First-principles data

- SnP2Se3S3 (space group R3): r2SCAN+rVV10 and r2SCAN 11 component of the elastic stiffness tensor in Voigt notation 80.0 GPa, 12 component of the elastic stiffness tensor in Voigt notation 18.6 GPa, 13 component of the elastic stiffness tensor in Voigt notation 2.4 GPa, 33 component of the elastic stiffness tensor in Voigt notation 30.4 GPa, 44 component of the elastic stiffness tensor in Voigt notation 6.8 GPa, 14 component of the elastic stiffness tensor in Voigt notation -0.4 GPa
- MgZnSi2P4 (space group I-4): r2SCAN meta-GGA 16 component of the elastic stiffness tensor in Voigt notation -0.8 GPa
- NiPt3O6 (space group Cmmm): r2SCAN+U 11 component of the elastic stiffness tensor in Voigt notation 368 GPa, 12 component of the elastic stiffness tensor in Voigt notation 164 GPa, 13 component of the elastic stiffness tensor in Voigt notation 132 GPa, 22 component of the elastic stiffness tensor in Voigt notation 369 GPa, 23 component of the elastic stiffness tensor in Voigt notation 156 GPa, 33 component of the elastic stiffness tensor in Voigt notation 365 GPa
- Ag3O (space group P-31m): r2SCAN meta-GGA 11 component of the elastic stiffness tensor in Voigt notation 144 GPa, 12 component of the elastic stiffness tensor in Voigt notation 79.5 GPa, 13 component of the elastic stiffness tensor in Voigt notation 105 GPa, 33 component of the elastic stiffness tensor in Voigt notation 167 GPa, 44 component of the elastic stiffness tensor in Voigt notation 47.5 GPa, 15 component of the elastic stiffness tensor in Voigt notation 20.6 GPa
- Sr3B6O11F2 (space group P2_1): r2SCAN meta-GGA 44 component of the elastic stiffness tensor in Voigt notation 72.6 GPa, 55 component of the elastic stiffness tensor in Voigt notation 63.3 GPa, 66 component of the elastic stiffness tensor in Voigt notation 48.8 GPa, 15 component of the elastic stiffness tensor in Voigt notation 25.5 GPa, 25 component of the elastic stiffness tensor in Voigt notation 10.9 GPa, 35 component of the elastic stiffness tensor in Voigt notation 8.3 GPa
- CuZn2InSe4 (space group I-42m): r2SCAN meta-GGA 11 component of the elastic stiffness tensor in Voigt notation 84.9 GPa, 12 component of the elastic stiffness tensor in Voigt notation 52.7 GPa, 13 component of the elastic stiffness tensor in Voigt notation 52.9 GPa, 33 component of the elastic stiffness tensor in Voigt notation 85.5 GPa, 44 component of the elastic stiffness tensor in Voigt notation 37.5 GPa, 66 component of the elastic stiffness tensor in Voigt notation 36.6 GPa
- La4GaTeSe2 (space group P2/m): r2SCAN+rVV10 46 component of the elastic stiffness tensor in Voigt notation 23.7 GPa
- scandium phosphide (Sc3P2) (space group Pnma): r2SCAN meta-GGA 11 component of the elastic stiffness tensor in Voigt notation 149 GPa, 12 component of the elastic stiffness tensor in Voigt notation 68.5 GPa, 13 component of the elastic stiffness tensor in Voigt notation 63.4 GPa, 22 component of the elastic stiffness tensor in Voigt notation 190 GPa, 23 component of the elastic stiffness tensor in Voigt notation 60.7 GPa, 33 component of the elastic stiffness tensor in Voigt notation 179 GPa
- intermetallic Ca2LaIr (space group Cmcm): r2SCAN+rVV10 44 component of the elastic stiffness tensor in Voigt notation 12.8 GPa, 55 component of the elastic stiffness tensor in Voigt notation 20.6 GPa, 66 component of the elastic stiffness tensor in Voigt notation 18.3 GPa
- CrNb2Te4 (space group C2/m): r2SCAN meta-GGA 46 component of the elastic stiffness tensor in Voigt notation 0.9 GPa
- LaAu(CO3)2 (space group C2/c): r2SCAN meta-GGA 46 component of the elastic stiffness tensor in Voigt notation -0.5 GPa
- K2Co(CO3)2·4H2O (space group P21/c): r2SCAN+U+rVV10 44 component of the elastic stiffness tensor in Voigt notation 16.5 GPa, 55 component of the elastic stiffness tensor in Voigt notation 11.6 GPa, 66 component of the elastic stiffness tensor in Voigt notation 10.3 GPa, 15 component of the elastic stiffness tensor in Voigt notation 8.2 GPa, 25 component of the elastic stiffness tensor in Voigt notation 6.2 GPa, 35 component of the elastic stiffness tensor in Voigt notation -0.5 GPa
- intermetallic Ca13Al14 (space group C2/m): r2SCAN meta-GGA 44 component of the elastic stiffness tensor in Voigt notation 35.7 GPa, 55 component of the elastic stiffness tensor in Voigt notation 30.0 GPa, 66 component of the elastic stiffness tensor in Voigt notation 30.4 GPa, 15 component of the elastic stiffness tensor in Voigt notation 3.3 GPa, 25 component of the elastic stiffness tensor in Voigt notation 3.6 GPa, 35 component of the elastic stiffness tensor in Voigt notation -1.6 GPa
- magnesium palladium silicide (Mg2Pd2Si) (space group C2/c): r2SCAN meta-GGA 44 component of the elastic stiffness tensor in Voigt notation 27.2 GPa, 55 component of the elastic stiffness tensor in Voigt notation 44.7 GPa, 66 component of the elastic stiffness tensor in Voigt notation 41.1 GPa, 15 component of the elastic stiffness tensor in Voigt notation -22.5 GPa, 25 component of the elastic stiffness tensor in Voigt notation 3.1 GPa, 35 component of the elastic stiffness tensor in Voigt notation -5.6 GPa
- SmMnSi2 (space group Cmcm): r2SCAN meta-GGA 11 component of the elastic stiffness tensor in Voigt notation 154 GPa, 12 component of the elastic stiffness tensor in Voigt notation 46.5 GPa, 13 component of the elastic stiffness tensor in Voigt notation 44.3 GPa, 22 component of the elastic stiffness tensor in Voigt notation 195 GPa, 23 component of the elastic stiffness tensor in Voigt notation 64.8 GPa, 33 component of the elastic stiffness tensor in Voigt notation 152 GPa
- C4H12BKO12Sr (space group P1): r2SCAN+rVV10 11 component of the elastic stiffness tensor in Voigt notation 72.1 GPa, 12 component of the elastic stiffness tensor in Voigt notation 23.7 GPa, 13 component of the elastic stiffness tensor in Voigt notation 24.9 GPa, 22 component of the elastic stiffness tensor in Voigt notation 54.5 GPa, 23 component of the elastic stiffness tensor in Voigt notation 34.5 GPa, 33 component of the elastic stiffness tensor in Voigt notation 83.6 GPa
- BaSr2Y2Cu2PtO10 (space group Cm): r2SCAN meta-GGA 46 component of the elastic stiffness tensor in Voigt notation 2.2 GPa
- intermetallic Mg2In6Ga (space group C2/m): r2SCAN meta-GGA 46 component of the elastic stiffness tensor in Voigt notation -0.4 GPa
- Ba2P2O7 (space group Pnma): r2SCAN meta-GGA 44 component of the elastic stiffness tensor in Voigt notation 27.8 GPa, 55 component of the elastic stiffness tensor in Voigt notation 24.0 GPa, 66 component of the elastic stiffness tensor in Voigt notation 29.5 GPa
- TeSe3O9 (space group Cc): r2SCAN meta-GGA 44 component of the elastic stiffness tensor in Voigt notation 27.6 GPa, 55 component of the elastic stiffness tensor in Voigt notation 25.9 GPa, 66 component of the elastic stiffness tensor in Voigt notation 22.4 GPa, 15 component of the elastic stiffness tensor in Voigt notation 3.1 GPa, 25 component of the elastic stiffness tensor in Voigt notation 11.0 GPa, 35 component of the elastic stiffness tensor in Voigt notation -6.7 GPa
- Sc6Ge2AsTe3 (space group C2/m): r2SCAN meta-GGA 46 component of the elastic stiffness tensor in Voigt notation -5.8 GPa
- Cd2SnGeAs4 (space group I-4): r2SCAN+rVV10 16 component of the elastic stiffness tensor in Voigt notation 0.2 GPa
- BaSc2O(BO3)2 (space group R32): r2SCAN meta-GGA 11 component of the elastic stiffness tensor in Voigt notation 118 GPa, 12 component of the elastic stiffness tensor in Voigt notation 54.0 GPa, 13 component of the elastic stiffness tensor in Voigt notation 55.0 GPa, 33 component of the elastic stiffness tensor in Voigt notation 94.6 GPa, 44 component of the elastic stiffness tensor in Voigt notation 6.6 GPa, 14 component of the elastic stiffness tensor in Voigt notation 2.1 GPa
- strontium calcium copper silicide (SrCaCuSi3) (space group Fmmm): r2SCAN meta-GGA 11 component of the elastic stiffness tensor in Voigt notation 189 GPa, 12 component of the elastic stiffness tensor in Voigt notation 23.0 GPa, 13 component of the elastic stiffness tensor in Voigt notation 39.5 GPa, 22 component of the elastic stiffness tensor in Voigt notation 112 GPa, 23 component of the elastic stiffness tensor in Voigt notation 20.6 GPa, 33 component of the elastic stiffness tensor in Voigt notation 186 GPa